DFT results

| Formula | Theory | Result |
|---|---|---|
| ZnCN<sub>2</sub>(110)/CuAlS<sub>2</sub>(101) interface | r2SCAN+rVV10 | work of interfacial separation 1.42 J/m2; smallest cross-interface atomic separation 1.90 Å; interface dipole -0.858 eV |
| Mg<sub>3</sub>NF<sub>3</sub>(100)/Cu<sub>2</sub>O(110) interface | r2SCAN+rVV10 | work of interfacial separation 1.57 J/m2; smallest cross-interface atomic separation 1.87 Å; interface dipole -1.79 eV |
| RbCl(110)/CuAlS<sub>2</sub>(110) interface | r2SCAN+rVV10 | work of interfacial separation 0.47 J/m2; smallest cross-interface atomic separation 2.20 Å; interface dipole -1.56 eV |
| Im-3m Na(110) on Cmcm LaRh(010) | r2SCAN+rVV10 | work of interfacial separation 0.671 J/m2; smallest cross-interface atomic separation 3.14 Å; ΔΦ (Na relative to LaRh) 0.0643 eV |
| Ga<sub>2</sub>AsP(100) [zincblende (110)]/Bi<sub>2</sub>O<sub>2</sub>Se(103) interface | r2SCAN+rVV10 | work of interfacial separation 0.79 J/m2; smallest cross-interface atomic separation 1.65 Å; interface dipole 0.78 eV |
| CuGaTe<sub>2</sub>(110)/AgCuS(110) interface, lattice match 2 | r2SCAN+rVV10 | work of interfacial separation 0.333 J/m2; smallest cross-interface atomic separation 2.38 Å; interface dipole -0.232 eV |
| PbZrO<sub>3</sub>(001)/NaBr(100) interface | r2SCAN+rVV10 | work of interfacial separation 0.929 J/m2; smallest cross-interface atomic separation 2.49 Å; interface dipole -1.03 eV |
| MgAl<sub>2</sub>O<sub>4</sub>(110)/Ge(110) interface | r2SCAN+rVV10 | work of interfacial separation 1.10 J/m2; smallest cross-interface atomic separation 1.94 Å; interface dipole -1.36 eV |